DFT results

| compound | space group | method | cell volume V (Z = 1) [Å³] | volume per atom [Å³] |
|---|---|---|---|---|
| AgTe2Y | P-3m1 | PET-OMat-S (machine-learned potential) | 116.0 | 29.01 |